cubic dicalcium silicide (Ca2Si) was studied in PET-OMAD-S (machine-learned potential), where its lowest zone-centre optic mode frequency (negative when imaginary) equals 186.7 cm⁻¹, its mean coefficient of linear thermal expansion at T = 300 K equals 18.21 10⁻⁶/K, its mean Gruneisen parameter ⟨γ⟩ (300 K) equals 1.618, its constant-pressure heat capacity (Cp) at 300 K equals 72.42 J/(mol K) and its S_298.15 equals 97.47 J/(mol K).
In the lab, TaN (hcp) shows a linear thermal expansion coefficient of 3.6 10⁻⁶/K. In the lab, TaN (phase not stated) shows a linear thermal expansion coefficient of 3.6 10⁻⁶/K (300 to 973 K) and a heat capacity of 9.7 cal/(mol K) (293 K). TaN (space group P63/mmc) was studied in PBEsol, where its lowest zone-centre optic mode frequency (negative when imaginary) equals 121.5 cm⁻¹, its mean coefficient of linear thermal expansion at T = 300 K equals 4.648 10⁻⁶/K, its linear thermal expansion coefficient perpendicular to the c axis at 300 K equals 6.032 10⁻⁶/K, its c-axis coefficient of thermal expansion (CTE) at 300 K equals 1.879 10⁻⁶/K, its mean Gruneisen parameter ⟨γ⟩ (300 K) equals 1.696 and its constant-pressure heat capacity (Cp) at 300 K equals 38.06 J/(mol K).